DFT results

The (511) surface plane of pyrite-type CdO2 was studied in DFT-r2SCAN (remark: may be polar), where its surface energy σ equals 0.84 J/m². Electrons in NaLi2PO4 (Pnma) was studied in r²SCAN with spin–orbit coupling, where its S (300 K, doping 1e+18 cm⁻³) equals -421 μV K⁻¹, its S (300 K, doping 1e+19 cm⁻³) equals -229 μV K⁻¹ and its S (300 K, doping 1e+20 cm⁻³) equals -77 μV K⁻¹. rhombohedral Y2PtSe (R-3m, rhombohedral) was studied in DFT-r2SCAN, where its 4d orbital population per Y atom (occupied states) equals 1.9, its occupied Y 4d band centre relative to EF equals -3.01 eV, its 5d orbital population per Pt atom (occupied states) equals 9.0, its occupied Pt 5d band centre relative to EF equals -3.62 eV, its 4p orbital population per Se atom (occupied states) equals 4.7 and its occupied Se 4p band centre relative to EF equals -4.08 eV. orthorhombic Sc5Sb2P (Pnma, orthorhombic) was studied in DFT-r2SCAN, where its scandium 3d density of states at the Fermi energy per eV per scandium atom equals 0.92, its antimony 5s density of states at the Fermi energy per eV per antimony atom equals 0.004, its antimony 5p density of states at the Fermi energy per eV per antimony atom equals 0.053 and its phosphorus 3p density of states at the Fermi energy per eV per phosphorus atom equals 0.049. trigonal GaAl5PAs5 (P3m1, trigonal) (+2.4% biaxial strain in (0001), no Poisson relaxation) was studied in DFT-r2SCAN, where its static dielectric constant κ equals 11.0. Within DFT-r2SCAN, trigonal K3ErV2O8 is found to have a peak center of the strongest Raman line of 911 1/cm, an area percentage of the strongest Raman peak of 28, a scattering efficiency of the strongest Raman-active phonon of 150 ×10⁻⁹ per cm per sr, a total Raman scattering efficiency of 520 ×10⁻⁹ per cm per sr and an isotropic average of the electronic dielectric tensor of 3.16. enargite Cu3AsS4(010) covered by cubic SrF2(111) was studied in r²SCAN+rVV10, where its W_sep equals 0.321 J/m², its d_min (film–substrate) equals 2.10 angstrom and its interface dipole (ID) equals -0.371 eV. rhombohedral Na2Mg3Cl8 (R-3m, rhombohedral) was studied in r²SCAN shifted to the HSE06 gap, where its no(589 nm) equals 1.66 and its refractive index nc at 589 nm equals 1.65. orthorhombic SrNb2O4 (Pbcm, orthorhombic) was studied in DFT-HSE06, where its computed VBM–CBM gap equals 1.89 eV. trigonal Ba2NiPtO6 (P-3m1, trigonal) was studied in DFT-HSE06, where its computed lowest direct bandgap equals 2.53 eV, its computed band-gap energy (incl. SOC) equals 2.46 eV and its computed smallest direct gap including spin–orbit coupling (SOC) equals 2.49 eV. Within rVV10, trigonal TiMoS3Se (P3m1, trigonal) is found to have a lowest Γ-point phonon frequency excluding acoustic modes (imaginary reported as negative) of 26.85 1/cm. monoclinic BaMnSe3 (C2/c, monoclinic) was studied in r²SCAN+rVV10, where its distance to the convex hull equals 26 meV atom⁻¹, its atomization energy per atom equals 4.11 eV atom⁻¹ and its density equals 5.67 g/cm3. Within DFT-r2SCAN, tetragonal NiCu4Au3 (I4/mmm, tetragonal) is found to have an absorption cross section per unit volume of a small sphere in water from 400 to 700 nm of 22 μm²/μm³ and an absorption cross section per unit volume of a small sphere in water from 700 to 1350 nm of 3.4 μm²/μm³. cubic CaLaRh4 (F-43m, cubic) was studied in DFT-r2SCAN, where its computed VBM–CBM gap equals 0.00 eV. Within DFT-HSE06, P_Se (site 3 of 3) in trigonal ordered Mg0.5Zn0.5S0.625Se0.375 (P3m1, trigonal) (1 out of 9) (remark: doubtful: a hybrid seldom loses a moment, so this one has probably kept a false state from its start) is found to have a computed largest energy gap near the Fermi level of 2.424 eV, a computed gap between the highest occupied and lowest unoccupied levels of 0.000 eV, a total spin magnetic moment of the cell of 0.000 Bohr magnetons and a max. atomic spin moment ms of 0.000 Bohr magnetons. Ba2GeSe4 (P21/m) was studied in r²SCAN with spin–orbit coupling, where its undoped electrical conductivity over relaxation time at 900 K equals 9.3e-05 ×10¹⁸ per Ω m s.